Calculated properties

WC run on TiMoPtCu (space group Pmmm, no. 47) finished: formation energy = -0.30 eV/atom
DFT-r2SCAN run on K2AcSbTe4 (space group P2/m) finished: formation energy = -1.17 eV/atom
r²SCAN+U run on Sr2CuO2(CO3) (space group I4/m, no. 87) finished: net magnetic moment = 0.00 μB/atom
DFT-r2SCAN run on Ca2YPt (space group P4mm, no. 99) finished: states at the Fermi level per eV per atom of its element (Ca 3d) = 0.45, states at the Fermi level per eV per atom of its element (Y 4d) = 0.74, states at the Fermi level per eV per atom of its element (Pt 5d) = 0.15
SevenNet-0+D3(BJ) (machine-learned potential) run on BaSr3Zn3F14 (space group P31m, no. 157) finished: volume = 14.3 Å³/atom
DFT-r2SCAN run on YbCu4Cd (space group F-43m, no. 216) finished: shear modulus = 40.6 GPa, Young's modulus = 108 GPa, Poisson ratio = 0.33, density = 9.89 g/cm³, hydrostatic bulk modulus = 105 GPa, universal anisotropy index = 0.10
DFT-r2SCAN run on Ni5Cu7 (space group Cmmm, no. 65) finished: nearest neighbours (Ni–Cu) = 2.46 Å, nearest neighbours (Cu–Cu) = 2.47 Å, nearest neighbours (Ni–Ni) = 2.48 Å
r²SCAN with spin–orbit coupling run on monoclinic CsHSO4, electrons finished: Seebeck coefficient at 300 K (doping 1e+18 per cm³) = -404 μV/K, Seebeck coefficient at 300 K (doping 1e+19 per cm³) = -213 μV/K, Seebeck coefficient at 300 K (doping 1e+20 per cm³) = -68 μV/K
r²SCAN with HSE06 band edges run on Cu3GaAl2Se6 (space group C2, no. 5), silicon at the aluminum position (Si_Al), 2a site, fractional coordinates 0, 0.5, 0, growth limit where the defect forms most readily (remark: further charges may be stable) finished: formation energy with Fermi level at valence band top (charge +1) = -0.28 eV, formation energy with Fermi level at valence band top (charge 0) = 1.54 eV, formation energy with Fermi level at valence band top (charge -1) = 3.21 eV
DFT-r2SCAN run on Mn4Fe5 (space group P-3m1, no. 164) finished: formation energy = 0.10 eV/atom
r²SCAN+rVV10 run on Bi3As (space group Pmm2, no. 25) finished: resistivity times mean free path along worst axis = 305 ×10⁻¹⁶ Ω m²
r²SCAN+rVV10 shifted to the HSE06 gap run on Rb2Hg2Te2S (space group C2/m, no. 12) finished: calculated onset above band gap = 0.29 eV, onset of direct absorption at 10 per μm = 1.76 eV, direct absorption at 589 nm = 14 per μm, efficiency of an ideal solar cell 0.5 μm thick by direct absorption = 23.8 %
r²SCAN+rVV10 run on ThTe2Br2 (space group C2/m) finished: field gradient Vzz (Th) = 5.50 ×10²¹ V/m², field gradient's asymmetry (Th) = 0.89, quadrupole coupling size (Th) = 414 MHz, highest NQR line (Th) = 111 MHz, field gradient Vzz (Br) = -9.73 ×10²¹ V/m², field gradient's asymmetry (Br) = 0.94
r²SCAN+rVV10 run on Ba13Sn8Si6P22 (space group I-42m, no. 121) finished: mean Bader basin volume (Ba) = 27.8 Å³, mean Bader basin volume (Sn) = 29.3 Å³, mean Bader basin volume (Si) = 8.6 Å³, mean Bader basin volume (P) = 31.0 Å³
DFT-PBEsol run on KNaAu2Te2 (space group Amm2, no. 38), same cell size and shape as KNaAu2Se2 (remark: without LO-TO splitting) finished: highest zone-center phonon frequency = 206 cm-1
DFT-r2SCAN run on ScMnFe (space group Imma, no. 74) finished: log moment slope with log volume = 1.31, hydrostatic bulk modulus = 74.0 GPa
DFT-r2SCAN run on In3GeO6 (space group Cmc2_1, no. 36) finished: permittivity at 633 nm (ε1) = 0.57, permittivity at 633 nm (ε2) = 0.47
HSE06+D3(BJ) run on HfTiSe2Te2 (space group P-3m1, no. 164), +1% [11-20] uniaxial strain finished: lowest optical phonon at the zone centre (negative if imaginary) = 36.15 cm⁻¹
r²SCAN+rVV10 run on Li2UCl6 (space group P-31c, no. 163) finished: net magnetic moment = 0.22 μB/atom
DFT-r2SCAN run on YScTi2V2Ir4 (space group C222, no. 21), under biaxial strain of -3% in the (001) plane finished: density of states within about 0.2 eV of the Fermi level = 0.605 states/eV per atom, energy relative to the unstrained cell = 25.93 meV/atom, mean in-plane stress, positive in tension = -7.844 GPa
r²SCAN+rVV10 and r²SCAN run on BaP4Te2 (space group Pnma, no. 62) finished: electron Frohlich coupling = 0.816, electron polaron binding = 10 meV, electron polaron mass = 0.62 m_e, hole Frohlich coupling = 0.927, hole polaron binding = 12 meV, hole polaron mass = 0.73 m_e
PET-OMAD-S (machine-learned potential) run on HfTa2WC4 (space group Pmm2, no. 25) finished: lowest optical phonon at the zone centre (negative if imaginary) = 41.55 cm⁻¹
r²SCAN+rVV10 run on (101)-oriented AgIn3As2Se2 surface (space group P-4m2, no. 115), As termination above In, As and In and, on the other side, Ag termination above Se finished: mean surface energy = 0.76 J/m², mean tensile surface stress averaged over directions = 0.4 N/m
r²SCAN+rVV10 run on Mg4Te3S (space group Pmn2_1, no. 31) finished: electron mass (along c) = 0.22 m_e, electron mass (along a) = 0.23 m_e, electron mass (along b) = 0.24 m_e
DFT-r2SCAN run on (10-10)-oriented layered LiNbO2 surface, Nb (out of NbO2) termination above 2 O (out of NbO2) and 2 Li finished: filled surface states above valence top = 0.33 eV, empty surface states below conduction bottom = 1.31 eV, tensile surface stress averaged over directions = 2.4 N/m
DFT-HSE06 run on Mg3HgCl8 (space group R-3m, no. 166) finished: calculated band gap = 3.78 eV
BLYP run on CoPdO2 delafossite finished: elastic constant C33 = 460 GPa, elastic constant C44 = 59.5 GPa, elastic constant C66 = 89.3 GPa
DFT-r2SCAN run on Mn3Ru4Al (space group Pmmm, no. 47) finished: nearest neighbours (Mn–Ru) = 2.56 Å, nearest neighbours (Ru–Al) = 2.59 Å
DFT-r2SCAN run on Lu3AlO6 (space group R-3, no. 148), at a temperature of 600 K finished: lattice thermal conductivity within one 100 nm grain (a) = 3.6 W/(m K), lattice thermal conductivity within one 100 nm grain (b) = 3.6 W/(m K), lattice thermal conductivity within one 100 nm grain (c) = 3.1 W/(m K)
DFT-r2SCAN run on Sc6In2C (space group Fm-3m, no. 225) finished: log moment slope with log volume = 1.44, hydrostatic bulk modulus = 76.2 GPa
r²SCAN+rVV10 run on R-3m YOF (0001) on a P6_3/mmc BN (0001) substrate finished: work of separation = 0.312 J/m², shortest distance across = 2.92 Å, interface dipole = 0.0426 eV
r²SCAN+rVV10 shifted to the HSE06 gap run on RbLiTlBi (space group R3m) finished: refractive index at long wavelengths = 3.48, electronic permittivity = 12.1, refractive index at 589 nm = 3.87, birefringence at long wavelengths = 0.358, birefringence at 589 nm = 0.883, onset of direct absorption at 1 per μm = 1.14 eV